[r²SCAN] BaB₂C₆ (P6/mmm): net magnetisation per formula unit = 0.00 μB
[r²SCAN] Sn₃Ni₂Lu₁₂ (I4/mmm): net magnetisation per formula unit = 0.00 μB
[r2SCAN+rVV10] Sr₇Ge₅N₄ (P2₁/m): net magnetisation per formula unit = 0.00 μB
[r²SCAN] ZnBe₃₁C₁₆ (I4̄3m): net magnetisation per formula unit = 0.00 μB
[r²SCAN] CrNa₂KO₃ (P4₂/mnm): net magnetisation per formula unit = 0.00 μB
[r²SCAN] Li2CoN (Immm): net magnetisation per formula unit = 0.00 μB
[r2SCAN+rVV10] HgCu₂SiS₄ (Pmn2₁): net magnetisation per formula unit = 0.00 μB
[r²SCAN] CrGa₁₅Cu₁₆Se₂₄S₈ (P1) (remark: the magnetic order is undecided): net magnetisation per formula unit = 3.00 μB
[r²SCAN] Co₂MnSc (Fm3̄m): net magnetisation per formula unit = 4.42 μB
[HISS] Fe3Co4Si2 (P-3m1) (remark: another spin order may be lower): net magnetisation per formula unit = 14.29 μB
[GGA-PBEsol] CrGe2Se3 (Immm) (remark: another spin order may be lower): net magnetisation per formula unit = 4.00 μB
[r²SCAN] AgThAsO (I4/mmm): net magnetisation per formula unit = 0.00 μB